Within DFT (r2SCAN), Mg3Zn5 (Cmmm) is found to have a plasma frequency of 8.34 eV, a rms Fermi velocity of 12.1 ×10⁵ m/s, a resistivity times mean free path of 8.94 ×10⁻¹⁶ Ω m², a lowest plasma frequency of 8.06 eV, a highest plasma frequency of 8.54 eV and a resistivity times mean free path along best axis of 8.42 ×10⁻¹⁶ Ω m².